compound; space group; functional; result
Ta₂NbP; Cmcm, #63; DFT (r2SCAN); "modulus of the niobium nuclear quadrupole coupling e²Qq/h 38.4 MHz; highest nuclear quadrupole resonance frequency of niobium 6.18 MHz; P-site Vzz 2.18 ×10²¹ V/m²; phosphorus electric field gradient (EFG) asymmetry parameter 0.53"
NaAuBr4·2H2O; Pnma; r²SCAN+rVV10; "modulus of the oxygen nuclear quadrupole coupling e²Qq/h 9.14 MHz; highest nuclear quadrupole resonance frequency of oxygen 2.50 MHz"
ordered LaMg₀.₅Zn₀.₅; P4/mmm, #123; DFT (r2SCAN); "modulus of the magnesium nuclear quadrupole coupling e²Qq/h 1.10 MHz; highest nuclear quadrupole resonance frequency of magnesium 0.330 MHz; Zn-site Vzz -0.39 ×10²¹ V/m²; zinc electric field gradient (EFG) asymmetry parameter 0.00; modulus of the zinc nuclear quadrupole coupling e²Qq/h 1.16 MHz; highest nuclear quadrupole resonance frequency of zinc 0.347 MHz"
FeRh₄Zn₂Ge; P4/mmm, #123; DFT (r2SCAN); "modulus of the germanium nuclear quadrupole coupling e²Qq/h 1.25 MHz; highest nuclear quadrupole resonance frequency of germanium 0.208 MHz"
C8H7BrClNO; P21/c; r²SCAN+rVV10; "modulus of the nitrogen nuclear quadrupole coupling e²Qq/h 3.51 MHz; highest nuclear quadrupole resonance frequency of nitrogen 3.01 MHz; Br-site Vzz 77.5 ×10²¹ V/m²; bromine electric field gradient (EFG) asymmetry parameter 0.03; modulus of the bromine nuclear quadrupole coupling e²Qq/h 578 MHz; highest nuclear quadrupole resonance frequency of bromine 289 MHz"
Ir₂HfAl; P4/mmm, #123; DFT (r2SCAN); "modulus of the aluminum nuclear quadrupole coupling e²Qq/h 3.58 MHz; highest nuclear quadrupole resonance frequency of aluminum 1.07 MHz"
SrGdCuTe₂S; Cmcm, #63; r²SCAN+rVV10; "modulus of the gadolinium nuclear quadrupole coupling e²Qq/h 114 MHz; highest nuclear quadrupole resonance frequency of gadolinium 58.7 MHz; Cu-site Vzz -0.57 ×10²¹ V/m²; copper electric field gradient (EFG) asymmetry parameter 0.82; modulus of the copper nuclear quadrupole coupling e²Qq/h 3.01 MHz; highest nuclear quadrupole resonance frequency of copper 1.66 MHz"
Sc₁₂Ni₆Ag; Im3̄, #204; DFT (r2SCAN); "modulus of the nickel nuclear quadrupole coupling e²Qq/h 28.3 MHz; highest nuclear quadrupole resonance frequency of nickel 15.8 MHz; Ag-site Vzz 0.00 ×10²¹ V/m²"
Sr₆As₂NS; P2₁/c, #14; r²SCAN+rVV10; "modulus of the nitrogen nuclear quadrupole coupling e²Qq/h 0.692 MHz; highest nuclear quadrupole resonance frequency of nitrogen 0.654 MHz; S-site Vzz -2.37 ×10²¹ V/m²; sulfur electric field gradient (EFG) asymmetry parameter 0.85; modulus of the sulfur nuclear quadrupole coupling e²Qq/h 3.97 MHz; highest nuclear quadrupole resonance frequency of sulfur 2.21 MHz"
Cs₂As₂OF₁₀; P2₁/m, #11; DFT (r2SCAN); "modulus of the oxygen nuclear quadrupole coupling e²Qq/h 9.92 MHz; highest nuclear quadrupole resonance frequency of oxygen 2.80 MHz"
Ti₂MoGa₃; Cmmm, #65; DFT (r2SCAN); "modulus of the molybdenum nuclear quadrupole coupling e²Qq/h 3.48 MHz; highest nuclear quadrupole resonance frequency of molybdenum 1.02 MHz"
ScCo₂NiC; P4/mmm, #123; DFT (r2SCAN); "modulus of the cobalt nuclear quadrupole coupling e²Qq/h 44.5 MHz; highest nuclear quadrupole resonance frequency of cobalt 9.40 MHz; Ni-site Vzz -1.42 ×10²¹ V/m²; nickel electric field gradient (EFG) asymmetry parameter 0.00; modulus of the nickel nuclear quadrupole coupling e²Qq/h 5.56 MHz; highest nuclear quadrupole resonance frequency of nickel 2.78 MHz"